With r²SCAN, we obtain for K₂Cu₃ZnF₁₂ in R-3m, no. 166 an E above hull of 5 meV atom⁻¹, a cohesive energy E_c of 3.62 eV per atom, an electronic density of states at the Fermi level N(E_F) of 0.24 per eV per atom, a Sommerfeld constant without mass enhancement of 10.1 mJ/(mol K²) and a D_calc of 3.62 g/cm^3.